BaAl2Se4 (Cccm), electrons by r2SCAN + spin-orbit coupling => peak thermoelectric power factor per relaxation time at 300 K 4.7 ×10¹⁰ W/(m K² s)